Calculated properties

HSEsol run on Cs17Pr18AuS36 (space group Amm2) finished: unit cell volume = 4460 Å³, number of formula units Z = 2, volume per atom = 30.97 Å³
DFT-r2SCAN run on RbTi5O8 (rubidium titanium oxide) (space group C2/m, monoclinic) finished: unit cell volume = 332.1 Å³, number of atoms in the cell = 28
GFN1-xTB (tight binding) run on Si (space group Ia-3, cubic) finished: unit cell volume = 322.7 Å³, number of atoms in the cell = 16
r²SCAN+rVV10 run on Sr2HfNbO6 (strontium hafnium niobium oxide) (space group P21/c, monoclinic) finished: unit cell volume = 265.4 Å³, number of formula units Z = 2
r²SCAN+rVV10 run on NaLiAg2Cl4 (sodium lithium silver chloride) (space group P3m1, trigonal) finished: unit cell volume = 160.3 Å³, number of formula units Z = 1
PET-MAD-S 1.6 (machine-learned potential) run on BaSrNF (space group R3m) finished: unit cell volume (hexagonal axes) = 249.3 Å³, number of atoms in the cell = 12
DFT-PBEsol run on intermetallic Au3CuSn4 (space group C2/m, monoclinic) finished: unit cell volume = 343.8 Å³, number of formula units Z = 2, volume per atom = 21.49 Å³
DFT-r2SCAN run on intermetallic IrIn2Sn (space group Cmcm, orthorhombic) finished: unit cell volume (Z = 4) = 338.7 Å³
DFT-r2SCAN run on ScZnIn (space group P63/mmc) finished: unit cell volume (12 atoms) = 237.4 Å³
DFT-r2SCAN run on intermetallic Sc4RuCu (space group P4/mmm, tetragonal) finished: unit cell volume (Z = 1) = 119.9 Å³
DFT-r2SCAN run on Ti3Nb3Sn2 (space group R32) finished: unit cell volume (hexagonal axes, Z = 3) = 439.4 Å³, volume per atom = 18.31 Å³
DFT-r2SCAN run on CdAs2 (cadmium arsenide) (space group Pna21, orthorhombic) finished: unit cell volume (Z = 4) = 330.0 Å³
r²SCAN+rVV10 run on K5PS (space group P63/mmc, hexagonal) finished: unit cell volume (Z = 2) = 479.6 Å³, volume per atom = 34.26 Å³
DFT-r2SCAN run on intermetallic Ca2MgZn3Al4 (space group P-4m2, tetragonal) finished: unit cell volume = 201.5 Å³, number of atoms in the cell = 10
r²SCAN+U run on Fe8Ti3O16 (space group P-1) finished: unit cell volume (27 atoms) = 306.2 Å³, volume per atom = 11.34 Å³
MACE-MPA-0+D3(BJ) (machine-learned potential) run on KNbO3 (potassium niobium oxide) (space group Pm-3m, cubic) finished: unit cell volume (5 atoms) = 65.60 Å³
r²SCAN+rVV10 run on Na3TaS4 (sodium tantalum sulfide) (space group I-43m, cubic) finished: unit cell volume (16 atoms) = 357.1 Å³
SCAN run on intermetallic NbAuAl (space group P63/mmc, hexagonal) finished: unit cell volume (Z = 2) = 98.46 Å³
DFT-PBEsol run on SrCaPI (space group Pmm2, orthorhombic) finished: unit cell volume = 165.1 Å³, number of formula units Z = 1
DFT-PBEsol run on intermetallic NiHf2 (space group Fm-3m, cubic) finished: unit cell volume = 229.4 Å³, number of formula units Z = 4
DFT (LDA) run on PtAu (space group P4/mmm) finished: unit cell volume (Z = 1) = 31.55 Å³, volume per atom = 15.78 Å³
DFT-PBEsol run on intermetallic AgIn2 (space group P6/mmm, hexagonal) finished: unit cell volume (Z = 1) = 67.14 Å³, volume per atom = 22.38 Å³
DFT-HSE06 run on Cu4Ge2Se5S (space group P1) finished: unit cell volume = 254.9 Å³, number of formula units Z = 1
DFT-r2SCAN run on intermetallic LiIn2 (space group I4/mmm, tetragonal) finished: unit cell volume = 133.0 Å³, number of atoms in the cell = 6
HSE12s run on In2Al2P3As (space group P-4m2, tetragonal) finished: unit cell volume (8 atoms) = 187.8 Å³, volume per atom = 23.47 Å³
GFN1-xTB (tight binding) run on zincblende SiSn finished: unit cell volume (8 atoms) = 219.5 Å³, volume per atom = 27.44 Å³
rigid-ion Morse (force field) run on MgZnSi2O6 (space group R3, rhombohedral) finished: unit cell volume (hexagonal axes) = 274.9 Å³, number of atoms in the cell = 30
DFT-PBEsol run on MgCdHf2Pt3 (space group Pm) (remark: doubtful: it relaxed to a cell whose proportions differ from the given one's by over 8%) finished: unit cell volume = 258.4 Å³, number of atoms in the cell = 14
DFT-r2SCAN run on intermetallic RhPd12Pt3 (space group P4/mmm, tetragonal) finished: unit cell volume = 239.2 Å³, number of atoms in the cell = 16, volume per atom = 14.95 Å³
BLYP run on Hf2NSe (space group P63/mmc, hexagonal) finished: unit cell volume (Z = 2) = 130.3 Å³, volume per atom = 16.29 Å³
DFT-r2SCAN run on MgPdPtGe2 (space group I-4m2) finished: unit cell volume = 179.3 Å³, number of formula units Z = 2, volume per atom = 17.93 Å³
r²SCAN+rVV10 run on Ti9Rh7Bi8 (space group F-43m) finished: unit cell volume = 1956 Å³, number of atoms in the cell = 96